Q: What does r²SCAN with HSE06 band edges give for a N-for-O substitution in hafnium titanium oxide Hf$_{7}$TiO$_{16}$ [P1] (1a (0.88, 0.13, 0.76)) (remark: further charges may be stable)?
A: The unpaired electrons (charge +3) is 0.00, the unpaired electrons (charge +2) is 1 and the unpaired electrons (charge -1) is 0.00.